{"formula": "B2 AgMg", "case": "pressurized to 5 GPa", "xc": "LDA", "density of states within about 0.2 eV of the Fermi energy [states/eV per atom]": 0.259, "avg. Fermi velocity vF [10⁵ m/s]": 12.95}
{"formula": "rock-salt ScP", "sg": "Fm-3m, #225", "case": "pressurized to 16 GPa", "xc": "PW91", "density of states within about 0.2 eV of the Fermi energy [states/eV per atom]": 0.130}
{"formula": "NbRuCo2", "sg": "P4/mmm", "xc": "PBE", "density of states within about 0.2 eV of the Fermi energy [states/eV per atom]": 1.066, "avg. Fermi velocity vF [10⁵ m/s]": 3.220}
{"formula": "SnPt2Sc", "sg": "Fm-3m, #225", "xc": "PBEsol", "density of states within about 0.2 eV of the Fermi energy [states/eV per atom]": 0.516, "avg. Fermi velocity vF [10⁵ m/s]": 6.477, "C11 [GPa]": 157.5, "C12 [GPa]": 165.1, "C44 [GPa]": 58.05}